First-principles data

formula & space group & method & result \\
\hline
Sb4 Sn3 & R$\bar{3}$m, #166 & r2SCAN+rVV10 & states at the Fermi level per eV per atom of its element (Sn 5s) 0.059; states at the Fermi level per eV per atom of its element (Sn 5p) 0.36; states at the Fermi level per eV per atom of its element (Sb 5s) 0.034; states at the Fermi level per eV per atom of its element (Sb 5p) 0.21 \\
Cu7 Si1 & Fm$\bar{3}$m, #225 & r2SCAN & states at the Fermi level per eV per atom of its element (Cu 3d) 0.078; states at the Fermi level per eV per atom of its element (Si 3p) 0.40 \\
Ga1 Mg1 Sc1 Sn1 & Pmmm, #47 & r2SCAN & states at the Fermi level per eV per atom of its element (Sc 3d) 0.69; states at the Fermi level per eV per atom of its element (Ga 4s) 0.10; states at the Fermi level per eV per atom of its element (Ga 4p) 0.27; states at the Fermi level per eV per atom of its element (Sn 5s) 0.053; states at the Fermi level per eV per atom of its element (Sn 5p) 0.26 \\
Ag8Au2Zn & C2/m & r2SCAN & states at the Fermi level per eV per atom of its element (Ag 4d) 0.039; states at the Fermi level per eV per atom of its element (Au 5d) 0.064; states at the Fermi level per eV per atom of its element (Zn 3d) 0.004 \\
Au1 In1 Sr2 & P2$_1$/m, #11 & r2SCAN & states at the Fermi level per eV per atom of its element (Sr 4d) 0.51; states at the Fermi level per eV per atom of its element (Au 5d) 0.061; states at the Fermi level per eV per atom of its element (In 5s) 0.030; states at the Fermi level per eV per atom of its element (In 5p) 1.18 \\
Ag7 Ba2 Mg12 & P$\bar{6}$, #174 & r2SCAN & states at the Fermi level per eV per atom of its element (Ba 5d) 0.92; states at the Fermi level per eV per atom of its element (Ag 4d) 0.023 \\
Al5 Co6 Cr1 & Cmmm, #65 & r2SCAN & states at the Fermi level per eV per atom of its element (Cr 3d) 1.38; states at the Fermi level per eV per atom of its element (Co 3d) 0.52; states at the Fermi level per eV per atom of its element (Al 3p) 0.13 \\
Ru3 Si5 U2 & C2/c, #15 & r2SCAN & states at the Fermi level per eV per atom of its element (U 6d) 0.31; states at the Fermi level per eV per atom of its element (U 5f) 1.46; states at the Fermi level per eV per atom of its element (Ru 4d) 0.36; states at the Fermi level per eV per atom of its element (Si 3p) 0.13 \\
Bi4 Ga1 In3 & P$\bar{4}$3m, #215 & r2SCAN+rVV10 & states at the Fermi level per eV per atom of its element (In 5s) 0.033; states at the Fermi level per eV per atom of its element (In 5p) 0.27; states at the Fermi level per eV per atom of its element (Ga 4s) 0.26; states at the Fermi level per eV per atom of its element (Ga 4p) 0.23; states at the Fermi level per eV per atom of its element (Bi 6s) 0.045; states at the Fermi level per eV per atom of its element (Bi 6p) 0.69 \\
Ag5 Pd1 Zn6 & Immm, #71 & r2SCAN & states at the Fermi level per eV per atom of its element (Pd 4d) 0.16; states at the Fermi level per eV per atom of its element (Ag 4d) 0.037; states at the Fermi level per eV per atom of its element (Zn 3d) 0.005 \\
Ba1 Cu6 Si2 & P4/mmm, #123 & r2SCAN & states at the Fermi level per eV per atom of its element (Ba 5d) 0.34; states at the Fermi level per eV per atom of its element (Cu 3d) 0.12; states at the Fermi level per eV per atom of its element (Si 3p) 0.63 \\
Ag2 Ga3 Sr1 & Cmcm, #63 & r2SCAN & states at the Fermi level per eV per atom of its element (Sr 4d) 0.28; states at the Fermi level per eV per atom of its element (Ag 4d) 0.047; states at the Fermi level per eV per atom of its element (Ga 4s) 0.044; states at the Fermi level per eV per atom of its element (Ga 4p) 0.22 \\